Within PET-OMat-S (machine-learned potential), IrPdCuGa (space group F-43m, no. 216) (under 2.5 GPa) is found to have a volume of 13.7 Å³ per atom.
YAgOSe (space group P4/nmm) was studied in r2SCAN meta-GGA, where its elastic constant (C11) equals 164 GPa, its elastic constant (C12) equals 63.4 GPa, its elastic constant (C13) equals 50.8 GPa, its elastic constant (C33) equals 112 GPa, its elastic constant (C44) equals 25.9 GPa and its elastic constant (C66) equals 59.8 GPa.
Within r2SCAN+rVV10, Ca2GaBiSb (space group Pmmn, no. 59) is found to have a nearest neighbours (Ga–Sb) of 2.65 Å, a nearest neighbours (Ga–Bi) of 2.77 Å and a nearest neighbours (Ca–Sb) of 3.25 Å.
Within AM05, Li2KICl2 (space group I-42m, no. 121) (using the Li2TlICl2 cell parameters) (remark: doubtful) is found to have a hole mass (harmonic mean over directions) of 2.173 m_e.
MgRu2Si (space group Fm-3m) was studied in r2SCAN meta-GGA, where its bulk modulus equals 212 GPa.
An Al-on-Pb substitution (AlPb) in octalithium plumbate (space group R-3, no. 148) (in the growth regime where the defect forms most readily) was studied in r2SCAN with HSE06 band edges (remark: further charges may be stable), where its formation energy with Fermi level at valence band top (charge 0) equals 2.04 eV and its formation energy with Fermi level at valence band top (charge -1) equals 3.68 eV.
Within DFT-LDA, a (110)-oriented Sc2RuIr surface (space group Fm-3m, no. 225) (slab thickness = 6.7 Å) is found to have a density of states within about 0.2 eV of the Fermi level of 1.028 states/eV per atom.
Within r2SCAN meta-GGA, La6FeNi2 (space group P21/c, no. 14) is found to have a field gradient Vzz (Fe) of -3.15 ×10²¹ V/m², a field gradient's asymmetry (Fe) of 0.82, a field gradient Vzz (Ni) of -5.16 ×10²¹ V/m², a field gradient's asymmetry (Ni) of 0.56, a quadrupole coupling size (Ni) of 20.2 MHz and a highest NQR line (Ni) of 10.6 MHz.